First-principles data

At the r2SCAN+rVV10 level, NbReSTe3 (No. 156) shows a theoretical density of 7.977 g/cm³, an average nearest-neighbour interatomic distance of 2.645 Å, a cell length a of 3.533 Å, a lattice parameter c of 13.36 Å and an average Re-site bond length (6 nearest neighbors) of 2.702 Å. At the r²SCAN level, SrCaCu2Si2 (No. 164) shows a spectral width of the hyperbolic regime of 0.44 eV and an absorptive part ε2 of the interband dielectric function averaged from 800 to 2500 nm of 16.